orthorhombic MgSe (Pmmn, No. 59) by r²SCAN -> lattice parameter a 4.226 angstrom, b lattice parameter 13.01 angstrom, lattice parameter c 6.146 angstrom, density ρ 3.044 g/cm3, mean distance to the closest neighbouring atom 2.562 angstrom; vs observed: MgSe (cubic): density 4.2 g/cm³
trigonal MoMnBaO6 (P312, No. 149) by r2SCAN+U -> Curie temperature 2.7 K, mean-field ordering temperature 3.8 K, Weiss temperature 3.8 K, magnon bandwidth 1.0 meV, spin wave stiffness D 2.7 meV Å², exchange stiffness A 0.02 pJ/m
cubic AgHoFr2Br6 (Fm-3m, No. 225) by r2SCAN+rVV10 shifted to the HSE06 gap -> threshold energy for direct absorption of 10 per micrometer 5.07 eV, 589 nm absorption coefficient due to k-conserving transitions 0.00 per μm, ideal PCE at 0.5 μm absorber thickness (direct transitions only) 0.0 %
Zr3In, (0001) film, about 10 Å thick, with Pb for the outermost In by GGA-PBEsol -> work function Φ 4.2 eV
Zn2RhCu (P4mm) by HSE -> average DOS within approximately ±0.2 eV of the Fermi level 0.289 states/eV per atom, average Fermi velocity 7.911 10⁵ m/s
wurtzite GaN (P63mc, No. 186), F–C complex (F_{i}–C_{Ga}) by r²SCAN (remark: C_Ga–F_i can rearrange into a lower defect) -> (+/0) donor level above the valence band 0.40 eV
orthorhombic Ti2ZrN4(011) slab (Cmcm, No. 63) by r²SCAN -> γ_surf 1.9 J/m²
orthorhombic Pd2Co(001) slab (Immm, No. 71), t_film = 8.1 Å by r²SCAN -> work function Φ 4.4 eV
rhombohedral ZrNa2Cl6 (R-3, No. 148) by r2SCAN+rVV10 -> volume 26 Å³/atom
KNaUBr6 (P-31c) by r2SCAN+U -> effective density of states in the valence band at 300 K 1.3e+21 per cm³, ΔE to next VB (same spin) 0.00 eV, energy offset to the valence-band maximum of the other spin channel 0.84 eV
BaPt2InSn (P4/nmm) by r²SCAN -> number of 5p electrons per indium atom in filled states 2.2, indium 5p band centre (filled states only, Fermi level at zero) -2.93 eV, number of 5s electrons per tin atom in filled states 1.5, tin 5s band centre (filled states only, Fermi level at zero) -7.42 eV, number of 5p electrons per tin atom in filled states 2.8, tin 5p band centre (filled states only, Fermi level at zero) -3.07 eV
cubic IrRhMgY (F-43m, No. 216) by r²SCAN -> bare intraband plasma frequency ħω_p 6.17 eV, energy of the lowest-lying plasmon 13.31 eV, −ε1/ε2 at 633 nm 0.66, percentage of solar radiation absorbed by an opaque slab 35 %, daylight transmission at 10 nm thickness 34 %, mean imaginary part of the interband dielectric function from 800 to 2500 nm 31
two-layer CaHI slab by r2SCAN+rVV10 (remark: this method failed a lab check: normal stiffness) -> out-of-plane interlayer stiffness 31.0 GPa/nm
triclinic AlCuCOCl4 (P-1, No. 2), uniaxial strain ∥ [100]: +1%, transverse dimensions constant by r2SCAN+D3(BJ) -> mean distance to the closest neighbouring atom 1.848 angstrom, min. Cu–1NN distance 1.802 angstrom, first-shell Cu bond distance (max.) 1.802 angstrom
monoclinic PbP2O7 (P21, No. 4) by r²SCAN -> mean Bader charge on lead atoms 2.40 e, mean Bader charge on phosphorus atoms 3.89 e, mean Bader charge on oxygen atoms -1.45 e
orthorhombic ordered In1.5Al0.5Cl3 (Cmc21, No. 36) by r2SCAN+rVV10 -> E_above_hull 42 meV/atom, E_coh per atom 3.28 eV per atom, density ρ 3.12 g/cm3
Au5Al3 (P4/mmm) by r²SCAN -> 450 nm reflectance 62 %, 550 nm reflectance 64 %, 633 nm reflectance 67 %, 650 nm reflectance 68 %
triclinic K2ZnN4H8 (P-1, No. 2) by r²SCAN -> static k value 6
tetragonal FeZnBi2O6 (P4mm, No. 99) by r2SCAN+U -> mean Bi Bader volume 18.4 Å3, mean Zn Bader volume 9.5 Å3, mean Fe Bader volume 7.8 Å3, mean O Bader volume 12.5 Å3
cubic AuAgSb (F-43m, No. 216) by r²SCAN -> shortest Ag–Au distance 2.81 angstrom, shortest Au–Sb distance 2.81 angstrom
orthorhombic Al8Co2Ce (Pbam, No. 55) by r²SCAN -> largest sphere-integrated spin magnetic moment 0.89 Bohr magnetons, relative energy of the lowest-lying non-altermagnetic spin structure (lowest altermagnet taken as zero) -44 meV per magnetic atom
cubic Zn4WHf (F-43m, No. 216) by r²SCAN -> number of 5d electrons per hafnium atom in filled states 3.7, hafnium 5d band centre (filled states only, Fermi level at zero) -1.82 eV, number of 5d electrons per tungsten atom in filled states 5.5, tungsten 5d band centre (filled states only, Fermi level at zero) -1.31 eV, number of 3d electrons per zinc atom in filled states 9.9, zinc 3d band centre (filled states only, Fermi level at zero) -7.41 eV
tetragonal Ga3AgAs2Se2 (P-4m2, No. 115) by HSE06 + spin-orbit coupling -> undoped Seebeck coefficient at 600 K -574 μV/K, undoped Seebeck coefficient at 900 K -390 μV/K
Sr2Cu3O5 (Cmmm) by r²SCAN -> √⟨u²⟩ per Cartesian component for Sr at 298 K 0.076 angstrom, √⟨u²⟩ per Cartesian component for Cu at 298 K 0.075 angstrom, √⟨u²⟩ per Cartesian component for O at 298 K 0.088 angstrom
Fe4CoSiB2 (I4/mcm) by r²SCAN -> formation energy per atom -0.2 eV per atom
Ti2MoRh (P4/mmm) by r²SCAN -> mean Bader charge on titanium atoms 1.27 e, mean Bader charge on molybdenum atoms -0.88 e, mean Bader charge on rhodium atoms -1.66 e
triclinic Co2P2O7 (P-1, No. 2) by r2SCAN+U -> main component Vzz of the EFG tensor at Co 9.23 ×10²¹ V/m², ηQ(Co) 0.53, magnitude of the Co quadrupole coupling constant 93.8 MHz, Co NQR frequency ν_NQR (highest line) 19.5 MHz, main component Vzz of the EFG tensor at P 6.59 ×10²¹ V/m², ηQ(P) 0.06
orthorhombic PaNiRbSe3 (Cmcm, No. 63) by r2SCAN+rVV10 shifted to the HSE06 gap -> long-wavelength refractive index 2.90, ε_inf 8.41, refractive index at a wavelength of 589 nm 3.56, optical anisotropy Δn in the long-wavelength limit 0.775, refractive-index anisotropy at 589 nm 1.325, threshold energy for direct absorption of 1 per micrometer 1.46 eV
cubic Mn13Tb10C18 (I-43m, No. 217) by r²SCAN -> volume 13 Å³/atom
Ac2SeTeF2 (P-3m1) by r2SCAN+rVV10 -> volume 25 Å³/atom
KCmSiS4 (P21) by r2SCAN+rVV10 -> Cm-site μ_spin magnitude (incl. SO coupling) 6.55 Bohr magnetons
trigonal Al3In3N2Sb4 (P3m1, No. 156) by r²SCAN -> density ρ 5.164 g/cm3, mean distance to the closest neighbouring atom 2.395 angstrom, lattice parameter a 4.107 angstrom, lattice parameter c 20.70 angstrom, average of the 4 shortest interatomic distances from the N site 2.311 angstrom